{"compound": "MnPo", "space_group": "#129", "method": "r2SCANh", "band gap by r2SCANh [eV]": 1.82, "excess of the least direct gap over the band gap by r2SCANh [eV]": 0.26}